According to a dielectric-dependent hybrid+SOC, a PbHf₀.₂₅Zr₀.₇₅O₃/Pb₀.₅Sr₀.₅TiO₃ heterostructure grown on NdScO₃(001) (remark: this method failed a lab check: barrier for electrons) has an electron barrier from the first layer into the second of -0.140 eV.

At the SevenNet-l3i5 (machine-learned potential) level, CoFeSc (Imma) (remark: without LO-TO splitting) shows a top optical phonon of 255 cm-1.

At the PBE0 level, Ca3Al2O6 (R3) shows a calculated band gap of 5.87 eV.

According to DFT (r2SCAN), Ga₃CuGd₂ (P3m1) has an energy of formation of -0.63 eV/atom.

According to hybrid DFT (HSE06), a neutral As self-interstitial (Asᵢ) in Al₃Ga₄As₇ (P1) (42-atom host supercell, chemical potentials taken from the elemental phases) (remark: doubtful: it includes the strain energy of another functional's geometry) has a defect formation energy of 3.88 eV.

According to DFT (r2SCAN), RhAlCa₂O₆ (P2₁/c) has a bulk modulus of 188 GPa.

At the DFT-PBEsol level, Cd₃PbSe₂S₂ (C2) shows an energy of formation of -0.51 eV/atom.

According to DFT (r2SCAN), Rh₃Ni₂Ca₂B₄ (Fmmm) has a resistivity times mean free path along worst axis of 42.4 ×10⁻¹⁶ Ω m².